First-principles data

crystal; space group; theory; unit-cell volume (hexagonal axes, 24 atoms) [Å³]; volume per atom [Å³]
Ti6CSb; R-3; vdW-DF-cx; 384.3; 16.01